First-principles data

Q: What does HSE06 with spin–orbit coupling give for In0.0625Ga0.9375N/In0.25Al0.5Ga0.25N on ZnO(10−10)?
A: The calculated first layer's gap is 2.889 eV and the calculated second layer's gap is 2.984 eV.

Q: What does HSE06 with spin–orbit coupling give for Ge/Zn0.5Mg0.5S0.625Te0.375 on Ge(110)?
A: The calculated first layer's gap is 0.716 eV.